[HSE06 + spin-orbit coupling] Ca4Sb2Te [I-42d], hole transport: 300 K Seebeck coefficient when doped to 1e+18 carriers per cubic centimeter = 355 μV/K, 300 K Seebeck coefficient when doped to 1e+19 carriers per cubic centimeter = 182 μV/K, 300 K Seebeck coefficient when doped to 1e+20 carriers per cubic centimeter = 77 μV/K, 300 K Seebeck coefficient when doped to 1e+21 carriers per cubic centimeter = 20 μV/K
[r2SCAN meta-GGA] HfRh2Pt8 [C2/m]: Rh local moment = 0.59 μB
[r²SCAN+rVV10] an amorphous solid of 5.0% Li2O, 95.0% GeO2 by moles (remark: a learned potential made the glass; the cells have voids): average Ge Born effective charge Z* = 3.25 e, average Li Born effective charge Z* = 1.08 e, average O Born effective charge Z* = -1.64 e
[r²SCAN + spin-orbit coupling] Ba3ZnTa2O9 [P-3m1], electrons: 900 K Seebeck coefficient when doped to 1e+18 carriers per cubic centimeter = -727 μV/K, 900 K Seebeck coefficient when doped to 1e+19 carriers per cubic centimeter = -530 μV/K, 900 K Seebeck coefficient when doped to 1e+20 carriers per cubic centimeter = -338 μV/K, 900 K Seebeck coefficient when doped to 1e+21 carriers per cubic centimeter = -175 μV/K
[r2SCAN meta-GGA] La4Co2Ag5 [P2/m]: mean atomic volume = 24.0 Å³/atom
[r2SCAN meta-GGA] CaZnGaAl2 [I4mm]: λ_dip (reflectance) = 440 nm, reflectance at the dip = 56 %
[r2SCAN meta-GGA] CaMg30NbO32 [P4/mmm]: E_form = -2.89 eV per atom
[r2SCAN meta-GGA] Cu2In5O4Cl4 [Pmmn]: minimum principal-axis plasma energy ħω_p,min = 0.51 eV, second-highest principal plasma energy divided by the highest = 0.98, α_sol (flat surface) = 64 %, T_vis (daylight, 200 nm thick film) = 2 %, plasmonic quality factor −ε_1/ε_2 at 555 nm = 0.00, 555 nm reflectivity = 18 %